First-principles data

[r2SCAN+U] Ta2MnO6 (P-31m, no. 162): separation of the two highest valence bands in the VBM spin channel = 0.02 eV
[r2SCAN with HSE06 band edges] Ba3MgTa2O9 (P-3m1), Fe on Mg's site (remark: further charges may be stable): charge-state transition level (3+/+) referenced to the VBM = 1.10 eV, charge-state transition level (3+/+) under the CBM = 3.75 eV, charge-state transition level (+/0) referenced to the VBM = 3.06 eV, charge-state transition level (+/0) under the CBM = 1.80 eV, charge-state transition level (0/−) referenced to the VBM = 4.42 eV
[HSE06 with spin–orbit coupling] SnGa2MgO6 (R3, no. 146), n-type conduction: Seebeck coefficient at 300 K and a carrier concentration of 1e+18 cm⁻³ = -329 μV K⁻¹, Seebeck coefficient at 300 K and a carrier concentration of 1e+19 cm⁻³ = -148 μV K⁻¹, Seebeck coefficient at 300 K and a carrier concentration of 1e+20 cm⁻³ = -40 μV K⁻¹
[GGA-PBEsol] Zn2CuTa (P4mm, no. 99): ⟨ρλ⟩ (orientational average) = 9.793 10⁻¹⁶ Ω m², basal-plane resistivity scaling figure of merit (ρ0λ) = 8.199 10⁻¹⁶ Ω m², c-axis resistivity scaling figure of merit (ρ0λ) = 16.02 10⁻¹⁶ Ω m², VRH Poisson's ratio = 0.306, longitudinal sound speed in the polycrystalline material = 4.567 km s⁻¹, polycrystalline transverse sound velocity = 2.415 km s⁻¹
[r²SCAN] CrAlZnS4 (Imma, no. 74), T = 600 K: frequency ω at which the normalized cumulative κL of 100 nm grains reaches 50% = 79 cm-1, frequency ω at which the normalized cumulative κL of 100 nm grains reaches 90% = 193 cm-1
[r²SCAN] Ti5Se4 (I4/m, no. 87), (110) surface plane, Se-terminated, with Ti beneath: γ_surf = 0.49 J/m^2
[r²SCAN] AgZn2GaSe4 (Pm): formation energy per atom = -0.64 eV atom⁻¹
[GGA-PBEsol] VWSn (I4/mmm), (101) surface, 6.2 Å film: vacuum work function = 3.90 eV
[r2SCAN with spin–orbit coupling] SbOF3 (P-1, no. 2): Eg (r2SCAN+SOC) = 3.69 eV
[r²SCAN] corundum (Al2O3), O vacancy defect adjacent to C replacing Al (remark: C_Al–v_O(-2) can rearrange into a lower defect; C_Al–v_O(-4) can rearrange into a lower defect; C_Al–v_O(-4) may not be converged; C_Al–v_O can rearrange into a lower defect; the host may rearrange around C_Al–v_O(-4)): charge-state transition level (2−/4−) referenced to the VBM = 6.24 eV
[r²SCAN] La4Ge2C (Cmce, no. 64): volume-normalised absorption cross-section of a small spherical particle in water over 400–700 nm = 14 μm²/μm³, volume-normalised absorption cross-section of a small spherical particle in water over 700–1350 nm = 5.5 μm²/μm³
[r2SCAN+rVV10] NaFr5Br6 (C2/m, no. 12): closest Na–Br contact distance = 3.13 Å, closest Fr–Br contact distance = 3.59 Å
[HSE06 with spin–orbit coupling] Sn2PO4Cl (Ama2, no. 40), n-type conduction: Seebeck coefficient at 300 K and a carrier concentration of 1e+18 cm⁻³ = -509 μV K⁻¹, Seebeck coefficient at 300 K and a carrier concentration of 1e+19 cm⁻³ = -314 μV K⁻¹, Seebeck coefficient at 300 K and a carrier concentration of 1e+20 cm⁻³ = -140 μV K⁻¹, Seebeck coefficient at 300 K and a carrier concentration of 1e+21 cm⁻³ = -45 μV K⁻¹
[r2SCAN+U] RuCoBiO6 (P312, no. 149), T = 600 K: third- to second-order force ratio F3/F2 in percent at classical thermal displacements = 22, percentage of the inverse lifetime of heat-carrying phonons due to four-phonon collisions = 14, percentage contribution of tunneling to thermal conductivity = 19
[r²SCAN] YPS (Pnma, no. 62), T = 600 K: frequency ω at which the normalized cumulative κL of 100 nm grains reaches 50% = 91 cm-1, frequency ω at which the normalized cumulative κL of 100 nm grains reaches 90% = 186 cm-1
[r²SCAN] Ba4Au3Si20 (Pm-3n): dω_max/dP = 7.6 cm-1/GPa, Grüneisen constant of the highest-frequency vibration = 1.50, minimum Grüneisen coefficient of vibrational modes with wavenumbers of at least 50 cm-1 = -0.16, modulus of volume elasticity = 85 GPa
[r2SCAN+U] Pd2FeNa3O6 (P-1, no. 2): separation of the two highest valence bands in the VBM spin channel = 0.15 eV
[HSE] NaNdSiS4 (P21/m) (remark: 4f levels left out): calculated electronic band gap = 3.29 eV
[PET-OMAD-S (machine-learned potential)] Cd5HgZn2Se8 (P3m1): polycrystalline shear modulus in the Voigt-Reuss-Hill approximation = 16.32 GPa, Hill-averaged Young's modulus = 44.41 GPa, elastic stiffness constant C11 = 73.30 GPa, elastic stiffness constant C12 = 43.99 GPa, elastic stiffness constant C13 = 37.34 GPa, elastic stiffness constant C33 = 94.54 GPa
[GGA-PBEsol] ordered ZnSn0.5Si0.5Sb0.5P1.5 (P1, no. 1): directionally averaged hole effective mass (harmonic mean) = 0.177 m0, polycrystalline shear modulus in the Voigt-Reuss-Hill approximation = 39.84 GPa, Hill-averaged Young's modulus = 100.8 GPa, maximum zone-centre phonon frequency ω_max of the modelled cell = 446.0 cm-1, mixing energy relative to Zn2SnSiP4 and Zn2SnSiSb4 in the I-4 structure = 34.04 meV atom⁻¹, VRH Poisson's ratio = 0.266
[r2SCAN+rVV10] InLaGeSe4 (P21, no. 4): absolute value of the nuclear quadrupole coupling constant of indium = 76.0 MHz, highest zero-field quadrupole resonance frequency of the In nuclei = 12.4 MHz, electric field gradient Vzz at Ge = -1.84 ×10²¹ V/m², EFG asymmetry parameter η at the Ge site = 0.75, absolute value of the nuclear quadrupole coupling constant of germanium = 8.74 MHz, highest zero-field quadrupole resonance frequency of the Ge nuclei = 1.39 MHz
[r2SCAN+rVV10] VPdCuP2 (Pnma): formation energy per atom = -0.54 eV atom⁻¹
[r²SCAN] Pt4B (P4/nmm): Fermi-level DOS projected onto Pt 5d orbitals (per eV per Pt atom) = 0.55, Fermi-level DOS projected onto B 2p orbitals (per eV per B atom) = 0.12
[r²SCAN] Ag5Au2Bi (Immm): reflectivity at 450 nm = 69 %, reflectivity at 550 nm = 74 %, reflectivity at 633 nm = 75 %, reflectivity at 650 nm = 75 %